Calculated properties

[DFT-r2SCAN] Zr6TiBi2 intermetallic [#189]: electronic DOS at the Fermi energy = 0.51 per eV per atom
[DFT-r2SCAN] Al2Ta6O11 (aluminum tantalum oxide) [#164], (0001) face: surface energy γ = 1.26 J/m^2
[DFT-r2SCAN] SrCu3Si2 [C2/m]: ΔH_f = -0.28 eV atom⁻¹
[DFT-r2SCAN] Mg2AsN3 [Cmc21] (remark: without LO-TO splitting): ω_max(Γ) = 849 1/cm
[rev-vdW-DF2] BaMgGe (barium magnesium germanide) [#129]: ΔH_f = -0.60 eV atom⁻¹
[DFT-r2SCAN] W5ReC6 (tungsten rhenium carbide) [#189]: average volume per atom = 10.3 A^3/atom
[AMSET without the carriers' screening of phonons (r²SCAN's bands fitted to HSE06's, with spin-orbit coupling)] Li2ZnSnS4 (lithium zinc tin sulfide) [#7]: Fröhlich scattering fraction for electrons in the impurity-free crystal at 900 K = 96 %, best-to-worst-axis S²σ ratio at 900 K from AMSET, at the electron concentration that maximizes the best-axis S²σ = 138.1, n-type PF_max at 900 K (AMSET, best axis) = 8.5 μW/(cm K²), σ (AMSET, n_e = 10¹⁹ cm⁻³, T = 900 K) = 9 S/cm, AMSET-calculated mobility at 900 K for an electron concentration of 10¹⁹ cm⁻³ = 6 cm²/(V s)
[evGW0] Pb7Bi4Se13 (lead bismuth selenide) [#12], at the r2SCAN+rVV10 geometry: theoretical band gap = 1.02 eV [experiment: band gap 0.29 eV (monoclinic)]